r²SCAN run on Ag1 Cs1 F6 In1 (Imma) finished: principal component of the electric field gradient at the cesium site = 4.07 ×10²¹ V/m², (Vxx − Vyy)/Vzz at the Cs site = 0.86, magnitude of the Cs quadrupole coupling constant = 0.338 MHz, highest ν_NQR(Cs) = 0.067 MHz, principal component of the electric field gradient at the silver site = 23.2 ×10²¹ V/m², (Vxx − Vyy)/Vzz at the Ag site = 0.11
r2SCAN+rVV10 run on C14H8F12FeP2 (C2/c) finished: principal component of the electric field gradient at the iron site = 11.1 ×10²¹ V/m², (Vxx − Vyy)/Vzz at the Fe site = 0.29, principal component of the electric field gradient at the phosphorus site = -14.1 ×10²¹ V/m², (Vxx − Vyy)/Vzz at the P site = 0.27